DFT results

Cs₂LiAl₃F₁₂ in R-3m, rhombohedral was studied in r2SCAN meta-GGA, where its ωLO,max equals 785 cm^-1. Within r2SCAN meta-GGA, HfSn3O8 in C222 is found to have a formation energy from the elements of -2.27 eV/atom. Within r2SCAN meta-GGA, La₂YB₁₀O₁₉ in C2, monoclinic is found to have an average volume per atom of 10.4 Å³/atom. Within r²SCAN+rVV10 with HSE06 band edges, Ir(111) on ZrO2(100) (polar orthorhombic hafnia structure) is found to have a Schottky barrier to the conduction band of 2.28 eV. AgZn8Ga6 in R-3 was studied in r2SCAN meta-GGA, where its plasma energy equals 6.05 eV, its rms band velocity at the Fermi level equals 8.75 ×10⁵ m/s, its λ × ρ0 equals 12.7 ×10⁻¹⁶ Ω m², its minimum plasma energy ħω_p equals 5.98 eV, its largest principal plasma frequency equals 6.18 eV and its resistivity–mean free path product along the best axis equals 12.0 ×10⁻¹⁶ Ω m². Within HSE06 hybrid DFT, Cu₃V₂O₈ in P-1, triclinic is found to have a computed direct band gap of 3.48 eV, a mass density of 4.21 g/cm3 and an energy above the convex hull of competing phases of 6 meV per atom. In the lab, it shows a density of 4.5 g/cm³ (mcbirneyite, calculated from X-ray cell). Within rev-vdW-DF2, Zr₂AuB₂ in Cmmm, orthorhombic (constrained to the Ti₂AuB₂ lattice) is found to have a computed bandgap energy of 0.00 eV. Within HSE06 hybrid DFT, the Li_Mg defect in Mg₂GaSbN₄ in Pmn2₁, orthorhombic (remark: further charges may be stable) is found to have a trap level Et − Ev (+/0) of 0.05 eV, a trap depth Ec − Et (+/0) of 2.59 eV, a trap level Et − Ev (0/−) of 0.85 eV and a trap depth Ec − Et (0/−) of 1.79 eV.